1. SnIn3Au4Ba2 in P-4m2, no. 115: r²SCAN interband contribution to ε2 at 3 eV 6.0, interband contribution to ε2 at 5 eV 6.0
2. Au7P10I in P-62m, no. 189: HSE theoretical bandgap energy 1.05 eV
3. TlLiBr4 in P21/c, no. 14: HSE theoretical bandgap energy 2.70 eV
4. Nb4Ba5O15 in P-3m1, no. 164, (0001) face: r²SCAN surface formation energy 0.66 J/m²
5. Cu2CdSiSeS3 in Cm, (111) surface, ending in S over Si, from the bulk band edges: HSE VBM depth below vacuum 5.95 eV
6. ScHfZn6 in Amm2: r²SCAN (remark: metallic, and in good metals electrons carry most of the heat) K/μ 2.39, longitudinal wave velocity 4.43 km/s, transverse sound velocity 2.30 km/s, average sound velocity 2.57 km/s, Debye temperature (ΘD) 305 K, minimum phonon thermal conductivity 0.79 W/mK
7. Hf5Sc3N8 in R-3m, no. 166: r²SCAN σ_abs/V for a small spherical nanoparticle in water at λ = 400–700 nm 57 μm²/μm³, σ_abs/V for a small spherical nanoparticle in water at λ = 700–1350 nm 1.1 μm²/μm³
8. amorphous As6Se94: r2SCAN+rVV10 (remark: a learned potential made the glass) density 4.212 g/cm³, E 11.558 GPa, mean coordination number (MCN) 2.063, average bond length d_avg 2.367 Å, energy of formation 0.078 eV atom⁻¹